{"formula": "Os5Ru4As6", "sg": "R3", "xc": "r²SCAN+SOC", "remark": "doubtful: it includes the strain energy of another functional's geometry", "E_mix (ref. Ru3As2 and Os3As2, both P-3m1) [meV/atom]": -0.986}